HfBe(1 1 0) surface [Cmcm], Hf-terminated, with Be beneath | DFT-r2SCAN | tensile surface stress τ averaged over in-plane directions 0.8 N/m
ordered Cd0.5Zn0.5S(1 1 0) surface [Pmc2_1], CdZnS2-terminated, with CdZnS2 beneath | DFT-r2SCAN | tensile surface stress τ averaged over in-plane directions 0.1 N/m
Sr3Ga3Al(0 1 0) surface [C2/m], Sr3Ga3Al-terminated, with Sr3Ga3Al beneath | DFT-r2SCAN | tensile surface stress τ averaged over in-plane directions 0.4 N/m
Ag3Sn(0 0 1) surface [I4/mmm], terminated by a half-occupied layer of AgSn, with 2 Ag beneath | DFT-r2SCAN | tensile surface stress τ averaged over in-plane directions 0.5 N/m
PbSe2(1 1 2) surface [I4/mcm], Se-terminated, with Pb2Se2 beneath | r2SCAN+rVV10 | tensile surface stress τ averaged over in-plane directions 0.0 N/m
CoB2O4(1 0 0) surface [C2/c], B-terminated, with 2 O beneath | r2SCAN+U | tensile surface stress τ averaged over in-plane directions 1.6 N/m
Zr2Ga(1 0 0) surface [I4/mcm], Zr-terminated, with Ga beneath | DFT-r2SCAN | tensile surface stress τ averaged over in-plane directions -0.3 N/m
Th2Pd2In [P4/mbm], (100) surface, ending in half a plane of In over Pd | DFT-r2SCAN | tensile surface stress τ averaged over in-plane directions 1.1 N/m